First-principles data

crystal	space group	functional	result
Fr3RbSe2	P-4m2	HSE06	calculated smallest direct gap 2.20 eV; calculated band gap including spin-orbit coupling 2.07 eV; calculated minimum direct band gap with spin-orbit coupling 2.17 eV
C3H5N9O3	P21	r2SCAN+rVV10	calculated smallest direct gap 3.58 eV
Cs3KCu2As2	Pm	HSE06	calculated smallest direct gap 1.62 eV; calculated band gap including spin-orbit coupling 1.54 eV
Cu2ZnSnSeS3	P1	HSE06	calculated smallest direct gap 1.16 eV; calculated band gap including spin-orbit coupling 1.15 eV; calculated minimum direct band gap with spin-orbit coupling 1.15 eV
stibioclaudetite (SbAsO3)	P2_1/c	HSE06	calculated smallest direct gap 4.59 eV
β-BiFeO3	-	r2SCAN+U	calculated smallest direct gap 2.25 eV
Cs2BaNpO5	Immm	r2SCAN	calculated smallest direct gap 2.03 eV; calculated band gap including spin-orbit coupling 1.63 eV
CsMnIn2Cl5	I4/mcm	HSE06	calculated smallest direct gap 3.34 eV